Simulation summary

Calculations on trigonal TaTi2C3 (P-3m1) with SevenNet-0 (machine-learned potential) yield a unit cell volume of 63.36 Å³ and a number of atoms in the cell of 6.
Calculations on orthorhombic Sr2SnSe5 (P2_12_12) with r2SCAN+rVV10 yield a unit cell volume (64 atoms) of 1728 Å³.
With DFT (r2SCAN), we obtain for monoclinic GdTa3O9 (C2/m) a unit cell volume of 608.9 Å³, a number of formula units Z of 4 and a volume per atom of 11.71 Å³.
Calculations on rhombohedral bismuth ferrite (R3c) with r2SCAN+rVV10 yield a unit cell volume (hexagonal axes) of 367.5 Å³ and a number of atoms in the cell of 30.
With DFT (r2SCAN), we obtain for Mg8RhBi2 (C2/m) a unit cell volume (22 atoms) of 506.7 Å³.
Calculations on cubic Ta15Ru (Pm-3m) with PET-OMAD-S (machine-learned potential) yield a unit cell volume of 277.6 Å³ and a number of formula units Z of 1.
With DFT (r2SCAN), we obtain for tetragonal KIrGe3 (I4mm) a unit cell volume (10 atoms) of 204.9 Å³ and a volume per atom of 20.49 Å³.
With BLYP, we obtain for β-germanium disulfide (P2_1/c) (remark: it relaxed far from the starting structure) a unit cell volume (48 atoms) of 2913 Å³.
Calculations on hexagonal CaLaCu2 (P6_3/mmc) with DFT (r2SCAN) yield a unit cell volume (Z = 2) of 187.8 Å³.
With rev-vdW-DF2, we obtain for monoclinic Tl2Hg3Se4 (C2/c) a unit cell volume (36 atoms) of 1023 Å³.
Calculations on cubic HfTi3C4 (Pm-3m) with DFT (r2SCAN) yield a unit cell volume (8 atoms) of 86.32 Å³.
With DFT (r2SCAN), we obtain for orthorhombic KTaSb2O6 (Pmm2) a unit cell volume of 330.4 Å³ and a number of formula units Z of 2.
Calculations on wurtzite cadmium oxide with DFT (r2SCAN) yield a unit cell volume (4 atoms) of 65.00 Å³.
With r2SCAN+rVV10, we obtain for 2H-molybdenum ditelluride a unit cell volume of 154.7 Å³ and a number of atoms in the cell of 6.
With r2SCAN+rVV10, we obtain for tetragonal YOs2Si2 (I4/mmm) a unit cell volume of 165.5 Å³, a number of atoms in the cell of 10 and a volume per atom of 16.55 Å³.
With DFT (r2SCAN), we obtain for orthorhombic Ag2HgSnSe4 (Pmn2_1) a unit cell volume (16 atoms) of 451.2 Å³ and a volume per atom of 28.20 Å³.
Calculations on tetragonal NiPt2Rh (P4/mmm) with hybrid DFT (HSE06) yield a unit cell volume (4 atoms) of 55.81 Å³.
Calculations on KCuZrSe3 (Cmcm) with hybrid DFT (HSE06) yield a unit cell volume (24 atoms) of 590.6 Å³ and a volume per atom of 24.61 Å³.
Calculations on trigonal CaTiTeO6 (P312) with hybrid DFT (HSE06) yield a unit cell volume (9 atoms) of 115.5 Å³.
With DFT (PBEsol), we obtain for Al4As3 (R-3m) a unit cell volume (hexagonal axes, 21 atoms) of 391.0 Å³ and a volume per atom of 18.62 Å³.
With DFT (r2SCAN), we obtain for beta-triuranium octoxide a unit cell volume (Z = 4) of 676.5 Å³ and a volume per atom of 15.38 Å³.
With rev-vdW-DF2, we obtain for monoclinic Sc3SbI6 (Cm) a unit cell volume (Z = 2) of 768.4 Å³ and a volume per atom of 38.42 Å³.
With PET-OMat-S (machine-learned potential), we obtain for rhombohedral La2AsBi (R-3m) a unit cell volume (hexagonal axes, Z = 3) of 397.4 Å³.
Calculations on hexagonal LiPbF3 (P6_3) with r2SCAN+rVV10 yield a unit cell volume of 122.2 Å³, a number of formula units Z of 2 and a volume per atom of 12.22 Å³.
Calculations on monoclinic MgBeS4 (P2_1) with DFT (r2SCAN) yield a unit cell volume of 205.6 Å³ and a number of atoms in the cell of 12.
Calculations on trigonal MgZnS2 (P3m1) with DFT (LDA) yield a unit cell volume (4 atoms) of 82.02 Å³.
Calculations on monoclinic CoPt2NiSi4 (Pm) with DFT (LDA) yield a unit cell volume of 103.9 Å³ and a number of atoms in the cell of 8.
With HSEsol, we obtain for BeGa2O4 (Pnma) a unit cell volume of 301.3 Å³ and a number of atoms in the cell of 28.
With PET-OMat-S (machine-learned potential), we obtain for orthorhombic La4IrZn3 (Fmmm) a unit cell volume (Z = 4) of 824.7 Å³.
Calculations on TiZrC2 (P4/mmm) with PET-MAD-S 1.6 (machine-learned potential) yield a unit cell volume of 47.21 Å³, a number of formula units Z of 1 and a volume per atom of 11.80 Å³.
Calculations on L12 Fe3Pt (Pm-3m) with EAM (force field) yield a unit cell volume of 47.73 Å³ and a number of formula units Z of 1.
With PET-OMAD-S (machine-learned potential), we obtain for trigonal PbMgSeTe (P3m1) a unit cell volume (Z = 1) of 137.8 Å³ and a volume per atom of 34.45 Å³.